Rh14CuZn (space group P4/mmm) was studied in DFT (r2SCAN), where its volume of the unit cell (Z = 1) equals 217.8 Å³.
LaAgRuO4 (space group P1) was studied in r2SCAN+U, where its unit cell volume equals 1925 Å³ and its number of formula units Z equals 20.
Within hybrid DFT (HSE06), chalcopyrite BeSiN2 (space group I-42d) is found to have a unit cell volume of 132.2 Å³ and a number of formula units Z of 4.
Within DFT (PBEsol), Hg2MgBe2Se3Te2 (space group Cm) is found to have a volume of the conventional unit cell (Z = 2) of 502.1 Å³ and a volume per atom of 25.10 Å³.
Within hybrid DFT (HSE06), SrSc2F8 (space group C2/m) is found to have a unit cell volume (22 atoms) of 257.0 Å³.
Within DFT (r2SCAN), La3O4 (space group P-3m1) is found to have a unit-cell volume of 258.0 Å³, a number of formula units Z of 2 and a volume per atom of 18.43 Å³.
CsKInBi (space group R3m) was studied in DFT-LDA, where its cell volume (hexagonal axes) equals 470.1 Å³ and its number of formula units Z equals 3.
Within r2SCAN+rVV10, PuSbTe (space group P4/nmm) is found to have a volume of the unit cell of 172.1 Å³ and a number of atoms in the cell of 6.